DFT results

## CrMnAlC [No. 164]
r2SCAN results
volume: 11 A^3/atom

## Na3InO3 [No. 2]
r2SCAN results
volume: 15 A^3/atom

## C15H17N3O3 [No. 2]
r²SCAN+rVV10 results
volume: 9 A^3/atom

## Fe11Si [No. 65], under an applied pressure of 6 GPa
r2SCAN results
volume: 11 A^3/atom

## BaTl2Se4 [Cccm]
r2SCAN results
volume: 33 A^3/atom

## Hf2CrPd9 [No. 123]
r2SCAN results
volume: 16 A^3/atom

## ordered Ga0.6Al0.4P [No. 119]
LDA results
volume: 20 A^3/atom

## LiUBr6 [No. 5]
r²SCAN+rVV10 results
volume: 31 A^3/atom

## CuAu2 [I4/mmm]
r2SCAN results
volume: 16 A^3/atom

## Sr2In7Si [No. 115]
r2SCAN results
volume: 28 A^3/atom

## SbS2 [C2/m], +0.5% biaxial strain in the (001) plane
PET-MAD-S 1.6+D3(BJ) (machine-learned potential) results
volume: 23 A^3/atom

## FeCoGa2 [No. 123]
r2SCAN results
volume: 12 A^3/atom

## Mg2Pt2In [No. 71]
r2SCAN results
volume: 18 A^3/atom

## Sc3Ag4Al2 [No. 12]
r2SCAN results
volume: 19 A^3/atom

## NaAlAsH [No. 186], +1% axial strain in the [11-20] direction
PET-OMAD-S (machine-learned potential) results
volume: 19 A^3/atom

## Ba2OsBiO6 [No. 148], -0.75% axial strain in the [1-100] direction
r2SCAN results
remark: not the ground state; doubtful: the cells may differ in a second way, such as a distortion that only some of them made, so their differences needn't come from the stated change
volume: 15 A^3/atom